With r2SCAN+rVV10, we obtain for monoclinic GaSb2S4Cl (space group No. 11) a unit cell volume (Z = 2) of 408.2 Å³. Calculations on TaWMo3P5 (space group P3m1) with PET-MAD-S 1.6 (machine-learned potential) yield a unit cell volume of 147.0 Å³ and a number of formula units Z of 1. Calculations on antiperovskite Na3SeH with DFT-PBEsol yield a cell volume V of 91.05 Å³ and a number of atoms in the cell of 5. With DFT-PBEsol, we obtain for LiSi2N3 (space group Cmc21) a cell volume V of 233.6 Å³ and a number of formula units Z of 4. With r2SCAN-L, we obtain for Li2NbVTe4 (space group P-6m2) a volume of the conventional unit cell (8 atoms) of 177.5 Å³. With DFT-PBE, we obtain for monoclinic KLiH2Te2 (space group No. 6) a unit cell volume of 173.5 Å³ and a number of formula units Z of 1. Calculations on NaSc6N2 (space group P-3m1) with DFT-r2SCAN yield a volume of the unit cell of 351.0 Å³ and a number of formula units Z of 2. With r2SCAN+U, we obtain for AcVAsO6 (space group P312) a conventional cell volume (9 atoms) of 117.3 Å³ and a volume per atom of 13.03 Å³.